Simulation summary

| compound | space group | functional | modulus of elasticity in shear [GPa] | E [GPa] |
|---|---|---|---|---|
| NaGeSi2As3 | P6_3 | r²SCAN | 30 | 75 |